RbLiWO₄ in #82 / r2SCAN meta-GGA / volume of the unit cell (Z = 2) 262.2 Å³